Computed values

Q: What does r²SCAN give for the (101) surface of Sr3GeO5 (space group P4/ncc)?
A: The r2SCAN molecular adsorption energy of H2 is -0.14 eV.